Computed values

formula  symmetry  theory  result
Ti3PdC  Imma  DFT (r2SCAN)  imaginary part of the dielectric constant due to interband transitions at 0.5 eV 40; imaginary part of the dielectric constant due to interband transitions at 0.75 eV 35; imaginary part of the dielectric constant due to interband transitions at 1 eV 34; imaginary part of the dielectric constant due to interband transitions at 1.25 eV 28; imaginary part of the dielectric constant due to interband transitions at 1.5 eV 18; imaginary part of the dielectric constant due to interband transitions at 2 eV 18
Ba₃BiAs  Cmmm, orthorhombic  r2SCAN+rVV10  imaginary part of the dielectric constant due to interband transitions at 0.5 eV 1.7; imaginary part of the dielectric constant due to interband transitions at 0.75 eV 1.3; imaginary part of the dielectric constant due to interband transitions at 1 eV 1.3; imaginary part of the dielectric constant due to interband transitions at 1.25 eV 2.3; imaginary part of the dielectric constant due to interband transitions at 1.5 eV 5.5; imaginary part of the dielectric constant due to interband transitions at 2 eV 5.9
NiPdAl2  P4/mmm  DFT (r2SCAN)  imaginary part of the dielectric constant due to interband transitions at 3 eV 13; imaginary part of the dielectric constant due to interband transitions at 5 eV 7.3
Pd₂TeO₆  P4₂/mnm, tetragonal  DFT (r2SCAN)  imaginary part of the dielectric constant due to interband transitions at 3 eV 5.6; imaginary part of the dielectric constant due to interband transitions at 5 eV 5.2
Sc₂RuAl₃  R3̄m, rhombohedral  DFT (r2SCAN)  imaginary part of the dielectric constant due to interband transitions at 3 eV 11; imaginary part of the dielectric constant due to interband transitions at 5 eV 7.9
Sc₂Mg₂Cu₂AgZn  P4̄m2, tetragonal  DFT (r2SCAN)  imaginary part of the dielectric constant due to interband transitions at 0.5 eV 87; imaginary part of the dielectric constant due to interband transitions at 0.75 eV 45; imaginary part of the dielectric constant due to interband transitions at 1 eV 28; imaginary part of the dielectric constant due to interband transitions at 1.25 eV 19; imaginary part of the dielectric constant due to interband transitions at 1.5 eV 11; imaginary part of the dielectric constant due to interband transitions at 2 eV 7.4
Y₂ScGaO  P4/mmm, tetragonal  DFT (r2SCAN)  imaginary part of the dielectric constant due to interband transitions at 0.5 eV 1.4; imaginary part of the dielectric constant due to interband transitions at 0.75 eV 9.0; imaginary part of the dielectric constant due to interband transitions at 1 eV 19; imaginary part of the dielectric constant due to interband transitions at 1.25 eV 23; imaginary part of the dielectric constant due to interband transitions at 1.5 eV 25; imaginary part of the dielectric constant due to interband transitions at 2 eV 25
NiAs-type titanium arsenide  -  DFT (r2SCAN)  imaginary part of the dielectric constant due to interband transitions at 0.5 eV 29; imaginary part of the dielectric constant due to interband transitions at 0.75 eV 27; imaginary part of the dielectric constant due to interband transitions at 1 eV 29; imaginary part of the dielectric constant due to interband transitions at 1.25 eV 21; imaginary part of the dielectric constant due to interband transitions at 1.5 eV 15; imaginary part of the dielectric constant due to interband transitions at 2 eV 17